* Zr3Ni4Ge4 [Immm]: r2SCAN+SOC (remark: The undoped crystal's own electrons and holes change the coefficient by 10 μV/K or more up to 10²⁰ per cm³ at 300 K, up to 10²¹ at 600 K and up to 10²¹ at 900 K, and the second set's often at heavier doping and lower temperature too. Those values hang on the overlap, and on giving electrons and holes the same relaxation time. HSE06 gives these bands no gap) intrinsic S at 300 K 11 uV/K, intrinsic S at 600 K 16 uV/K, intrinsic S at 900 K 12 uV/K
* CaLaNiCu [Amm2]: TM electronic density of states near the Fermi level (within about 0.2 eV) 0.778 states/eV per atom, mean Fermi velocity ⟨v_F⟩ 3.322 10⁵ m/s
* Ti3ZnAl2 [P4/mmm]: r2SCAN-L electronic density of states near the Fermi level (within about 0.4 eV) 0.900 states/eV per atom
* LuSi on Si(001), with segregated As: r2SCAN interfacial energy per unit area (γ_int) 0.94 J m⁻²
* GaP [P42/mnm], at 600 K: r2SCAN cubic-to-harmonic force ratio in percent at classical thermal displacements 24, four-phonon scattering as a percentage of all scattering of heat-carrying phonons 22, off-diagonal contribution to lattice thermal conductivity in percent 1
* Sr8Rh3NbO16 [I-42m]: r2SCAN volumetric mass density 5.80 g/cm^3
* HgVO3 [P1]: r2SCAN+rVV10 volumetric mass density 7.08 g/cm^3, E_coh per atom 4.71 eV/atom
* Ir2CoNiAl4 [P4mm]: PBEsol calculated band gap E_g 0.00 eV
* LaH2I [P-3m1]: rVV10 (remark: without LO-TO splitting) ω_max(Γ) 1021 cm⁻¹
* AgZn3InS5 [P1]: r2SCAN (remark: signs depend on the cell's orientation) piezoelectric constant d21 0.0 pC/N, piezoelectric constant d22 -0.1 pC/N, piezoelectric constant d23 0.0 pC/N, piezoelectric constant d24 -0.3 pC/N, piezoelectric constant d25 -0.3 pC/N, piezoelectric constant d26 -6.5 pC/N
* TaNi2 (001) [I4/mmm] on top of AlF3 (01-12) [R-3c]: r2SCAN+rVV10 shortest interatomic distance across the interface 1.92 Å, potential step due to the interface dipole -1.02 eV
* Ag2InGaO4 [Pmma]: PET-OMat-S (machine-learned potential) cell volume per atom 13.9 Å^3/atom
* YMoN3 [Ama2], +0.75% isotropic strain within the (010) plane: PBEsol (remark: doubtful) average high-frequency dielectric constant 8.511, orientationally averaged refractive index in the long-wavelength limit 2.917
* TlAl(SO4)2 [P-3m1]: r2SCAN effective mass of electrons in the (001) plane 0.74 m_e, effective mass of electrons along the crystallographic c axis 0.93 m_e
* Ti2AlN MAX phase(10-10) slab, terminated by half a plane of N over Ti2Al: r2SCAN surface energy 2.42 J m⁻²
* Sc3Ir6Si5 [Pmmn]: r2SCAN plasma frequency ω_p 2.14 eV, root mean square (RMS) electron velocity on the Fermi surface 2.67 ×10⁵ m/s, figure of merit ρ_0λ 31.5 ×10⁻¹⁶ Ω m², minimum plasma frequency 1.61 eV, max. plasma freq. 2.89 eV, best-axis ρλ 19.0 ×10⁻¹⁶ Ω m²
* Li5Tl2 [R-3m], paired Li-on-Tl and Tl-on-Li antisites, charge: 0: r2SCAN swap energy ΔE_swap for two nearby atoms 0.51 eV
* Y2Te3 [R-3m], Y interstitial, under the most favorable growth conditions for the defect: r2SCAN+rVV10 with HSE06 band edges (remark: further charges may be stable) midgap formation energy 0.46 eV
* VRu [Pmma], 99Ru Mössbauer spectrum: r2SCAN ⟨δ⟩ relative to Ru metal 0.09 mm/s
* Sr2RuO5 [Pnma]: HSE06 calculated minimum direct band gap 1.54 eV
* Ba4Pt3O9 [P1]: r2SCAN stiffness matrix element C24 -0.9 GPa, stiffness matrix element C25 -1.8 GPa, stiffness matrix element C26 0.2 GPa, stiffness matrix element C34 -2.4 GPa, stiffness matrix element C35 1.0 GPa, stiffness matrix element C36 -0.4 GPa
* Pt5Ge2 [P4/mmm]: r2SCAN stiffness matrix element C11 282 GPa, stiffness matrix element C12 207 GPa, stiffness matrix element C13 171 GPa, stiffness matrix element C33 282 GPa, stiffness matrix element C44 75.9 GPa, stiffness matrix element C66 113 GPa
* MgCdTe2 [Cm], electrons: HSE06+SOC max. power factor/τ (Seebeck magnitude ≥ 100 μV/K, T = 900 K) 7.6 ×10¹⁰ W/(m K² s)
* Pd4CuAl3 [P4/mmm]: r2SCAN DOS at E_F 0.32 per eV per atom
* I-Cu2WSe4: r2SCAN and r2SCAN+rVV10 ε_s 7.6
* K2Cu2NpTe4 [C2/m]: r2SCAN+rVV10 calculated minimum direct band gap 0.29 eV, calculated E_g^SOC 0.20 eV
* La2PtAl [Amm2]: r2SCAN cell volume per atom 27.2 Å^3/atom
* CsK2Cu3As2 [R-3m]: r2SCAN lowest ω_opt(Γ) (< 0 if imaginary) 49.72 cm⁻¹, average high-frequency dielectric constant 6.972, orientationally averaged refractive index in the long-wavelength limit 2.640
* CaCu2O2 [I41/amd]: HSE06 calculated minimum direct band gap 2.75 eV, calculated E_g^SOC 2.73 eV
* Sn5S6(001) slab [C2/m]: r2SCAN+rVV10 surface energy 0.31 J m⁻²
* Ba4YPd3O12 [R-3m]: r2SCAN V_zz at the Y nucleus -0.27 ×10²¹ V/m², EFG asymmetry parameter η at the Y site 0.00
* Tl3Bi3VS8 [R-3m]: r2SCAN+rVV10 formation energy per atom -0.56 eV/atom